Crystal, Space group, System, Theory, Remark, Result
AlSiTe3, P-31m, -, r2SCAN+rVV10, -, averaged Al self-IFC 79 N/m; averaged Si self-IFC 217 N/m; averaged Te self-IFC 106 N/m
Ca3Fe2TiO8, P2_1, -, r2SCAN+U, -, elastic constant C11 254 GPa; elastic constant C12 103 GPa; elastic constant C13 120 GPa; elastic constant C22 247 GPa; elastic constant C23 98.4 GPa; elastic constant C33 226 GPa
KBa2Nb3O10, P4/mmm, -, r2SCAN meta-GGA, -, average Bader charge of K 0.91 e; average Bader charge of Ba 1.59 e; average Bader charge of Nb 2.81 e; average Bader charge of O -1.25 e
crystalline W3MoN4 on amorphous HfO2 with 4.5 O/nm² between them, -, -, r2SCAN with HSE06 band edges, a learned potential made the glass; doubtful, φ_Bp 3.276 eV
GeI2/MoS2 bilayer, -, -, r2SCAN+rVV10 with HSE06 band edges, this method failed a lab check: barrier for holes, valence band discontinuity ΔE_v (positive if higher in MoS2) 0.032 eV
Sr3Ni4Zn4, I-43m, -, r2SCAN meta-GGA, -, interband ε_2 at 0.5 eV 82; interband ε_2 at 0.75 eV 36; interband ε_2 at 1 eV 37; interband ε_2 at 1.25 eV 22; interband ε_2 at 1.5 eV 20; interband ε_2 at 2 eV 11
Sr2Mg17, P6_3/mmc, at T = 300 K, r2SCAN meta-GGA, "metallic, and in good metals electrons carry most of the heat; the lattice part leaves out scattering by electrons, so may be too high", lattice contribution to the thermal conductivity 1.8 W m⁻¹ K⁻¹; isotopically pure lattice thermal conductivity 1.9 W m⁻¹ K⁻¹; lattice thermal conductivity at a grain size of 100 nm 1.4 W m⁻¹ K⁻¹; thermal diffusivity due to phonons 1.2 mm²/s; volumetric specific heat at constant volume 1.51 MJ/(m³ K); heat-capacity-weighted anharmonic linewidth-to-frequency ratio in percent 2.0
Na3PdH5, P4/mbm, -, r2SCAN meta-GGA, -, m_n* parallel to the (001) plane 0.79 mₑ; electron effective mass along the c axis 0.43 mₑ
Ca4OS3, Pmn2_1, "+3.6% shear, axes [100] and [010]", HSE06 hybrid DFT, -, lowest Γ-point phonon frequency excluding acoustic modes (imaginary reported as negative) 48.41 cm-1
ordered CuS0.25Se0.25Te0.5, P3m1, +1% equibiaxial strain in (10-10), DFT (PBEsol), -, lowest Γ-point phonon frequency excluding acoustic modes (imaginary reported as negative) 33.86 cm-1
BaSr2Te3, P-3m1, -, r2SCAN meta-GGA, -, lowest Γ-point phonon frequency excluding acoustic modes (imaginary reported as negative) 59.09 cm-1; orientation-averaged phonon thermal conductivity at room temperature 5.897 W m⁻¹ K⁻¹; κ_ph(300 K) perpendicular to the c axis 5.822 W m⁻¹ K⁻¹; c-axis κ_lat at room temperature 6.047 W m⁻¹ K⁻¹; average lattice thermal conductivity of the isotopically pure crystal at room temperature 6.081 W m⁻¹ K⁻¹
V2CuAl, P2_1/m, -, r2SCAN meta-GGA, -, σ_abs/V for a small spherical nanoparticle in water at λ = 400–700 nm 10 μm²/μm³; σ_abs/V for a small spherical nanoparticle in water at λ = 700–1350 nm 4.5 μm²/μm³
Zr2Te4O11Br2, P-1, -, r2SCAN+rVV10, -, elastic constant C44 21.8 GPa; elastic constant C55 38.5 GPa; elastic constant C66 30.0 GPa; elastic constant C14 5.3 GPa; elastic constant C15 9.1 GPa; elastic constant C16 -12.3 GPa
ordered GeSe0.875S0.125, P-1, -, r2SCAN+rVV10, -, total magnetic moment per atom 0.00 μ_B/atom
SrGaPuO5, C2/c, -, r2SCAN meta-GGA, -, magnetisation μ_0M 0.29 T
Al6(BO3)5F3, P6_3/m, -, r2SCAN meta-GGA, -, electron band mass 0.63 mₑ
BaPt(PO4)2, C2/m, holes, HSE06 with spin–orbit coupling, -, absolute Seebeck coefficient S(T = 600 K) at doping level N = 1e+18 cm⁻³ 741 μV/K; absolute Seebeck coefficient S(T = 600 K) at doping level N = 1e+19 cm⁻³ 542 μV/K; absolute Seebeck coefficient S(T = 600 K) at doping level N = 1e+20 cm⁻³ 344 μV/K; absolute Seebeck coefficient S(T = 600 K) at doping level N = 1e+21 cm⁻³ 150 μV/K
V12CrSn3, Pmmm, -, r2SCAN meta-GGA, -, total magnetic moment per atom 0.00 μ_B/atom
Eu2H3Cl, P-3m1, -, r2SCAN with spin–orbit coupling, -, spin magnetization μ₀M 1.73 T
Rb4Y3ScS8, R-3m, -, r2SCAN+rVV10, -, volume 26.2 Å3/atom
ScNi2Cu, P4/mmm, -, r2SCAN meta-GGA, -, reflectance at 450 nm 57 %; reflectance at 550 nm 64 %; reflectance at 633 nm 64 %; reflectance at 650 nm 64 %
Na3Ca(CO3)(PO4), P2_1/m, -, r2SCAN meta-GGA, -, E_above_hull 0.0 meV atom⁻¹; cohesive energy 5.20 eV/atom; ρ 2.70 g/cc
SbAs3Te6, P2_1/m, -, "HSE06, with r2SCAN's spin-orbit correction", -, calculated absorber band gap in the cell 0.59 eV
NbRuCu, I4mm, -, HISS, -, density of states within about 0.2 eV of the Fermi energy 0.240 states/eV per atom; average band velocity magnitude at E_F 2.987 10⁵ m/s